First-principles data

| formula | space group | system | method | remark | result |
|---|---|---|---|---|---|
| RbCr3S5 | C2/m | - | DFT-r2SCAN | - | distance to the next valence band of its spin 0.00 eV |
| P63/mmc Ti2AlN(0001) on P-3m1 Pd3P2S8(0001) | - | - | r2SCAN+rVV10 with HSE06 band edges | this method failed a lab check: a barrier's change between two metals on one substrate | electron barrier 0.99 eV; hole barrier 1.53 eV |
| tetragonal Al2 Ru1 | I4/mmm | - | PET-OMAD-S (machine-learned potential) | - | volume 13.7 Å³ per atom |
| orthorhombic Hf1 P4 Sc3 | Cmmm | (201) surface | DFT-r2SCAN | - | surface energy 0.84 J/m² |
| Ta4NiIr7 | C2/m | -2% biaxial strain in the (001) plane | DFT-r2SCAN | without LO-TO splitting | highest zone-center phonon 223 cm⁻¹ |
| rhombohedral Cl4 Cs6 O1 | R-3c | - | r2SCAN+rVV10 | - | isochoric specific heat at 298 K 0.281 J/(g K) |
| triclinic Ba1 Bi6 O20 P4 | P-1 | n-type carriers | r2SCAN + SOC | - | Seebeck coefficient at 300 K (doping 1e+18 per cm³) -690 μV/K; Seebeck coefficient at 300 K (doping 1e+19 per cm³) -492 μV/K; Seebeck coefficient at 300 K (doping 1e+20 per cm³) -294 μV/K; Seebeck coefficient at 300 K (doping 1e+21 per cm³) -97 μV/K |
| amorphous In–Ga–O (32 at.% In, 8 at.% Ga and 60 at.% O) | - | - | r2SCAN+rVV10 | a learned potential made the glass | density 6.62 g/cm³ |
| monoclinic Be3 Fe4 O12 Se1 Si3 | P2 | - | r2SCAN+U | - | energy above hull 0.0 meV/atom; density 3.56 g/cm³ |
| hexagonal Ni1 P2 Pd1 Sr2 | P-6m2 | - | DFT-r2SCAN | - | width of hyperbolic range 0.63 eV; mean interband ε2 from 800 to 2500 nm 11 |
| tetragonal Cd1 Ni2 Pr2 | P4/mbm | (110) surface, terminated by a half-occupied layer of Cd, with Pr beneath | DFT-r2SCAN | - | work function 3.27 eV |
| orthorhombic Ca4 In16 Ni3 | Pmm2 | - | DFT-r2SCAN | - | magnetic moment 0.00 μB per atom |
| monoclinic Al4 C3 La1 N1 | Cm | - | DFT-r2SCAN | - | formation energy -0.60 eV per atom |
| orthorhombic C4 Nb1 Ti3 | Cmmm | - | DFT-r2SCAN | - | vibrational free energy (50 K) 80 meV/atom; vibrational free energy (100 K) 79 meV/atom; vibrational free energy (200 K) 74 meV/atom; vibrational free energy (298 K) 63 meV/atom; vibrational free energy (1000 K) -146 meV/atom |
| monoclinic F5 Li1 Ti1 | C2/c | H interstitial, in the growth that favours it most | r2SCAN with HSE06 band edges | - | formation energy with Fermi level at valence band top (charge +1) -3.81 eV; formation energy with Fermi level at valence band top (charge 0) 1.46 eV; formation energy with Fermi level at valence band top (charge -1) 7.69 eV |
| SrAl2GeO6 | C2/c | at 300 K | DFT-r2SCAN | - | lattice thermal conductivity (a) 2.6 W/(m K); lattice thermal conductivity (b) 2.0 W/(m K); lattice thermal conductivity (c) 3.5 W/(m K) |